Calculated properties

Ba2Y2LiAg3 [I4mm], -1.5% uniaxial strain along [001], other dimensions held
functional: GGA-PBEsol
lowest zone-centre optic mode frequency (negative when imaginary): 45.97 cm^-1

Hf₂N₂Se [Immm, no. 71]
functional: GGA-PBEsol
lowest zone-centre optic mode frequency (negative when imaginary): 47.24 cm^-1
average high-frequency dielectric constant: 8.551
n_∞ (orientational average): 2.924